Computed values

crystal  space group  system  experiment  method  remark  result
BeZnGe2As4  I-4  Be on Ge's site, site 2b at 0 0 0.5, in the growth that favours it most  -  r²SCAN with HSE06 band edges  further charges may be stable  formation energy with the Fermi level at midgap 0.11 eV
beta-silicon nitride  -  Si_i defect  -  r²SCAN with HSE06 band edges  further charges may be stable  ε(-/2-) − Ev 4.68 eV; Ec − ε(-/2-) 1.09 eV; ε(2-/3-) − Ev 5.36 eV; Ec − ε(2-/3-) 0.41 eV; ε(3-/4-) − Ev 5.55 eV; Ec − ε(3-/4-) 0.22 eV
La6CN2  P-1  -  -  DFT (PBEsol)  -  ΔHf -0.68 eV/atom
Nb3Se2Te4  P-6m2  -  -  r²SCAN+SOC  -  D(E) averaged from about 0.2 eV below to about 0.2 eV above EF 0.990 states/eV per atom
In2NbBr4Cl2  C2/m  -  -  HSE06 hybrid DFT  -  magnitude of the largest Nb magnetic moment within atomic spheres 0.61 μB
Sr2ScGaSe5  Cmc21  at 600 K  -  r²SCAN+rVV10  -  a-axis lattice thermal conductivity 1.9 W/mK; κph ∥ b 0.64 W/mK; lattice thermal conductivity along [001] 0.85 W/mK
Sr2Rh3Pt  R-3m  -  -  r2SCAN meta-GGA  -  DOS at the Fermi level 0.76 per eV per atom
CoAg2Cu2Al5  Cm  -  -  HSE06 hybrid DFT  -  ΔHf -0.12 eV/atom
Ba4Pd3In  Pmm2  -  -  r2SCAN meta-GGA  -  average atomic basin volume of barium from Bader analysis 31.4 Å3; average atomic basin volume of palladium from Bader analysis 34.6 Å3; average atomic basin volume of indium from Bader analysis 38.2 Å3
PdPtIn  P2_1/m  -  -  r2SCAN meta-GGA  -  CIELAB lightness 79; CIELAB a* 1; CIELAB b* (+ yellow, − blue) 7; C*ab 7
Pb2ZrSnO6  P4mm  -  -  DFT (PBEsol)  -  volumetric mass density 8.493 g/cm³; average nearest-neighbor distance 2.141 Å; unit-cell parameter a 4.121 Å; c-axis length 8.294 Å; avg. 1NN shell distance (Sn site) 1.988 Å
YScFe10  Pmmm  -  -  r2SCAN meta-GGA  -  plasma energy 3.98 eV; vF,rms 3.46 ×10⁵ m/s; product of resistivity and mean free path 14.6 ×10⁻¹⁶ Ω m²; minimum plasma frequency 3.87 eV; largest principal value of ωp 4.13 eV; figure of merit ρλ along the optimal transport axis 13.2 ×10⁻¹⁶ Ω m²
Ca(BF4)2 (calcium tetrafluoroborate)  C2/m  -  -  r²SCAN+rVV10  -  distance to the convex hull 53 meV atom⁻¹; cohesive energy per atom 5.43 eV/atom; volumetric mass density 2.99 g/cm³
Rb2ThTeO6  Fm-3m  -  -  r2SCAN meta-GGA  -  energy separation ΔE to the next valence band 0.00 eV
FeNiIr4Ga2  P4/mmm  -  -  r2SCAN meta-GGA  -  real part of the relative permittivity at 633 nm 7.9; imaginary part of the dielectric function at 633 nm 28
CrNiIr2  I4/mmm  -  -  r2SCAN meta-GGA  -  plasma energy 5.73 eV; vF,rms 4.33 ×10⁵ m/s; product of resistivity and mean free path 7.01 ×10⁻¹⁶ Ω m²; minimum plasma frequency 5.32 eV; largest principal value of ωp 5.93 eV; figure of merit ρλ along the optimal transport axis 6.61 ×10⁻¹⁶ Ω m²
EuNb8O14  Pbam  -  -  r2SCAN meta-GGA  -  DOS at the Fermi level 0.18 per eV per atom
chalcopyrite cadmium tin phosphide(110) surface  -  CdSnP2 termination above CdSnP2, from the bulk band edges  CdSnP2 (chalcopyrite, I-42d): surface electron affinity 4.41 eV  HSE06 hybrid DFT  -  E_vac − E_CBM 4.34 eV
Ba4Sn2Bi5  P2/m  -  -  r²SCAN+rVV10  -  5d-projected local density of states at the Fermi level per eV per barium atom 0.27; 5s-projected local density of states at the Fermi level per eV per tin atom 0.076; 5p-projected local density of states at the Fermi level per eV per tin atom 0.42; 6s-projected local density of states at the Fermi level per eV per bismuth atom 0.038; 6p-projected local density of states at the Fermi level per eV per bismuth atom 0.52
R-3m KErS2(10-14) on Pnma SrCaSn(001)  -  -  -  r²SCAN+rVV10 with HSE06 band edges  4f levels left out  valence band offset Ev(KErS2) − Ev(SrCaSn) -2.64 eV; conduction band offset Ec(KErS2) − Ec(SrCaSn) -0.06 eV
C6H5NO7PbS  P-1  -  -  r²SCAN+rVV10  -  average atomic basin volume of nitrogen from Bader analysis 6.7 Å3; average atomic basin volume of hydrogen from Bader analysis 4.1 Å3; average atomic basin volume of lead from Bader analysis 21.7 Å3; average atomic basin volume of carbon from Bader analysis 10.0 Å3; average atomic basin volume of oxygen from Bader analysis 15.8 Å3; average atomic basin volume of sulfur from Bader analysis 5.1 Å3
TbNi(SO4)(OH)3  P2_12_12_1  -  -  r²SCAN+U and HSE06  -  elastic tensor component C44 37.0 GPa; elastic tensor component C55 29.2 GPa; elastic tensor component C66 50.1 GPa
C7H8BNO2  P212121  -  -  r²SCAN+rVV10  -  bulk modulus divided by modulus of rigidity 1.80; vl 4.53 km s⁻¹; transverse speed of sound 2.56 km s⁻¹; average sound velocity 2.85 km s⁻¹; ΘD 410 K; minimum lattice thermal conductivity 1.3 W/mK
WCrPt6  P4/mmm  -  -  r2SCAN meta-GGA  -  abs(m_spin) on W (SOC) 0.32 μB; abs(m_spin) on Cr (SOC) 3.47 μB; total spin magnetization with SOC 4.22 μB per formula unit